| Compound | Symmetry | Theory | Result |
|---|---|---|---|
| cubic perovskite BaFeO₃ | - | hybrid DFT (HSE06) | unit cell volume 61.17 Å³; number of formula units Z 1 |
| NiCu₂O₄ | I4₁/a | DFT (PBEsol) | cell volume 265.1 Å³; number of atoms in the cell 28 |
| CaRhN | P42/mmc | DFT (r2SCAN) | conventional cell volume (Z = 2) 97.56 Å³ |
| Si₂ON₂ (disilicon dinitride oxide) | Cmc2₁ | DFT (r2SCAN) | volume of the conventional unit cell 237.4 Å³; number of atoms in the cell 20 |
| ErIrSi₃ | I4mm | DFT (PBE) | unit cell volume (Z = 2) 170.7 Å³ |
| Cs₃K₉B₂₄O₄₀Br₄ | Cm | DFT (r2SCAN) | conventional cell volume 2160 Å³; number of formula units Z 2 |
| Sc₄Rh₂Pd | R3̄m | DFT (r2SCAN) | cell volume (hexagonal axes) 396.3 Å³; number of formula units Z 3 |
| orthorhombic ZnSiN2 | Pna21 | MACE-MPA-0 (machine-learned potential) | unit-cell volume 170.1 Å³; number of atoms in the cell 16 |
| AlGa₃P₄ | P4̄3m | PET-OMAD-S (machine-learned potential) | unit-cell volume 161.6 Å³; number of formula units Z 1 |
| Ti2O2NI | P21/m | optB86b-vdW | unit-cell volume (Z = 2) 212.2 Å³ |
| ScZr3N4 | Pm-3m | DFT (PBEsol) | unit cell volume (8 atoms) 92.96 Å³ |
| In₂GaAl₂Sb₅ | Imm2 | PET-OMat-S (machine-learned potential) | unit cell volume 650.7 Å³; number of formula units Z 2; volume per atom 32.54 Å³ |
| Mg₄As₂O₉ | P3̄c1 | DFT (r2SCAN) | unit-cell volume (Z = 2) 293.1 Å³; volume per atom 9.770 Å³ |
| Na₂ZnCo₂O₅ | C2/m | DFT (r2SCAN) | cell volume 375.2 Å³; number of formula units Z 4; volume per atom 9.380 Å³ |
| Cs4Tl4Te4SeS | P-1 | PET-OMAD-S (machine-learned potential) | cell volume V 581.6 Å³; number of formula units Z 1 |
| Rb₂HgAsI₆ | Fm3̄m | r2SCAN+rVV10 | cell volume (40 atoms) 1632 Å³ |